- AcLuSe3 (space group Cmcm): r2SCAN+rVV10 cell volume V 551.9 Å³, number of formula units Z 4, volume per atom 27.59 Å³
- Tl2GeF6 (space group P-3m1): HSE06 cell volume V 154.2 Å³, number of atoms in the cell 9
- Mg2GdAu (space group I4/mmm): r²SCAN cell volume V 165.8 Å³, number of formula units Z 2, volume per atom 20.73 Å³
- GaAl2P3 (space group P3m1): PET-MAD-S 1.6+D3(BJ) (machine-learned potential) cell volume V (Z = 1) 120.8 Å³
- Y6MnSi2S14 (space group P3): r²SCAN cell volume V (23 atoms) 477.2 Å³
- K2BeCrF6 (space group I4/mmm): r2SCAN+U cell volume V 247.2 Å³, number of formula units Z 2
- TiVF6 (space group R-3): r2SCAN+U cell volume V (hexagonal axes, 24 atoms) 332.4 Å³
- CoGaGe (space group F-43m): r²SCAN cell volume V (12 atoms) 174.3 Å³
- Rb2PdBrCl2I (space group Amm2): r²SCAN cell volume V 502.6 Å³, number of formula units Z 2, volume per atom 35.90 Å³
- Hg2GeS4 (space group I-4): r2SCAN+rVV10 cell volume V 326.1 Å³, number of atoms in the cell 14, volume per atom 23.29 Å³
- Ru2GaAl (space group P4/mmm): revTPSS cell volume V 53.17 Å³, number of formula units Z 1
- Hf2ZrSnN (space group Cmcm): r²SCAN cell volume V (Z = 4) 355.8 Å³
- HgCdS2 (space group Cm): BEEF-vdW cell volume V 435.7 Å³, number of formula units Z 4, volume per atom 27.23 Å³
- Sc4HfCd5 (space group P4/mmm): TM cell volume V (Z = 1) 212.2 Å³
- Mn5Fe3 (space group I4/mmm): MACE-MPA-0 (machine-learned potential) cell volume V 172.5 Å³, number of atoms in the cell 16, volume per atom 10.78 Å³
- KCu3S2 (space group C2/m): rev-vdW-DF2 cell volume V (Z = 4) 425.5 Å³
- rutile TiO2 (space group P42/mnm): r²SCAN cell volume V (6 atoms) 62.41 Å³
- InGa5N6 (space group P31m): PBEsol cell volume V 143.7 Å³, number of formula units Z 1
- CuMoO4 (space group P42/m): r²SCAN cell volume V (Z = 2) 273.5 Å³
- RhRu3 (space group P63/mmc): r2SCAN+SOC cell volume V (8 atoms) 108.3 Å³
- V2O2S (space group I4_1md): PBEsol cell volume V (Z = 4) 281.7 Å³
- Ga4AlP5 (space group I-4m2): GFN1-xTB (tight binding) cell volume V (20 atoms) 445.3 Å³, volume per atom 22.27 Å³
- SrPb2Te2Se (space group C2/m): HISS cell volume V 804.3 Å³, number of formula units Z 4
- AgAsS2 (space group P2_1/c): r2SCAN+rVV10 cell volume V (16 atoms) 373.1 Å³